DFT results

Task: estimate the DFT-r2SCAN result for Rh<sub>2</sub>Y<sub>3</sub>Ge<sub>7</sub> in Cmmm, #65.
Answer: average Bader volume per Y atom 15.8 Å^3, average Bader volume per Rh atom 20.5 Å^3 and average Bader volume per Ge atom 20.5 Å^3

Q: What does DFT-r2SCAN give for RbK(BH4)2 in R-3m?
A: The average Bader volume per Rb atom is 27.9 Å^3, the average Bader volume per K atom is 21.2 Å^3, the average Bader volume per B atom is 4.2 Å^3 and the average Bader volume per H atom is 11.9 Å^3.

Task: estimate the r2SCAN+U result for Np<sub>2</sub>SrRb<sub>3</sub>O<sub>9</sub> in P3m1, #156.
Answer: average Bader volume per Rb atom 23.6 Å^3, average Bader volume per Sr atom 16.6 Å^3, average Bader volume per Np atom 13.8 Å^3 and average Bader volume per O atom 15.4 Å^3

Task: estimate the r2SCAN+rVV10 result for YTl<sub>3</sub>Sb<sub>2</sub>Te<sub>6</sub> in C2/m, #12.
Answer: average Bader volume per Tl atom 31.8 Å^3, average Bader volume per Y atom 16.8 Å^3, average Bader volume per Sb atom 25.3 Å^3 and average Bader volume per Te atom 40.3 Å^3

Task: estimate the DFT-r2SCAN result for MgLaNaPoO<sub>6</sub> in P2<sub>1</sub>/m, #11.
Answer: average Bader volume per Na atom 8.9 Å^3, average Bader volume per La atom 17.7 Å^3, average Bader volume per Mg atom 4.6 Å^3, average Bader volume per Po atom 11.5 Å^3 and average Bader volume per O atom 14.3 Å^3

Task: estimate the DFT-r2SCAN result for Nb3Mo2Fe in Cmmm.
Answer: average Bader volume per Nb atom 15.1 Å^3, average Bader volume per Mo atom 18.1 Å^3 and average Bader volume per Fe atom 15.2 Å^3

Task: estimate the DFT-r2SCAN result for Ga<sub>4</sub>Pt<sub>5</sub>Y<sub>2</sub> in Fmmm, #69.
Answer: average Bader volume per Y atom 16.1 Å^3, average Bader volume per Pt atom 22.9 Å^3 and average Bader volume per Ga atom 13.9 Å^3

Task: estimate the r2SCAN+rVV10 result for CsDyS2 in R-3m.
Answer: average Bader volume per Cs atom 34.7 Å^3, average Bader volume per Dy atom 15.9 Å^3 and average Bader volume per S atom 31.7 Å^3